DFT results

When NiSrSi [P4/nmm] is calculated with HSE06, the cell volume (6 atoms) is 142.2 Å³.
We ran r2SCAN on Ru$_{4}$Ge$_{3}$Si [R3] and found that its unit cell volume (hexagonal axes, 24 atoms) is 336.2 Å³.
We ran r2SCAN+rVV10 on PuCs$_{2}$Cl$_{4}$F$_{2}$ [C2/m] and found that its cell volume (18 atoms) is 516.1 Å³.
When ThNa$_{2}$Br$_{6}$ [Pnnm] is calculated with r2SCAN+rVV10, the volume of the conventional unit cell is 592.9 Å³, the number of atoms in the cell is 18 and the volume per atom is 32.94 Å³.
We ran r2SCAN on In$_{2}$PbK$_{2}$O$_{6}$ [C2/m] and found that its unit-cell volume is 353.5 Å³ and its number of atoms in the cell is 22.
When EuTe [Fm-3m] is calculated with PBEsol, the unit cell volume is 258.8 Å³ and the number of atoms in the cell is 8.
When Pb2ThF8 [C2/m] is calculated with r2SCAN+rVV10, the unit cell volume is 320.5 Å³, the number of atoms in the cell is 22 and the volume per atom is 14.57 Å³.
We ran LDA on Al$_{6}$Co$_{5}$Rh [P4/mmm] and found that its cell volume (Z = 1) is 135.2 Å³.
When BeBaO$_{2}$ [R$\bar{3}$c] is calculated with r2SCAN, the cell volume (hexagonal axes) is 1099 Å³, the number of formula units Z is 18 and the volume per atom is 15.27 Å³.
When CrRu2Sn [Fm-3m] is calculated with LDA (remark: not the ground state), the unit cell volume is 227.5 Å³ and the number of atoms in the cell is 16.
When K4Na5Fe3F18 [P-3m1] is calculated with PBE+U, the unit-cell volume (Z = 1) is 464.1 Å³.
When Al$_{2}$AgZr$_{2}$ [P4/mbm] is calculated with PBEsol, the volume of the conventional unit cell (Z = 2) is 186.8 Å³.
We ran MEAM (force field) on Ni$_{3}$Ti [Pmmn] and found that its unit-cell volume (8 atoms) is 97.02 Å³ and its volume per atom is 12.13 Å³.
When AlZn$_{2}$La$_{4}$ [R$\bar{3}$m] is calculated with PET-OMat-S (machine-learned potential), the unit cell volume (hexagonal axes) is 611.9 Å³, the number of formula units Z is 3 and the volume per atom is 29.14 Å³.
When Be$_{3}$SiB$_{2}$ [Pn$\bar{3}$m] is calculated with SCAN, the volume of the conventional unit cell (Z = 2) is 101.6 Å³.
We ran revPBE+D3(BJ) on HgCd$_{2}$SeTe$_{2}$ [I$\bar{4}$m2] and found that its unit-cell volume is 388.5 Å³ and its number of formula units Z is 2.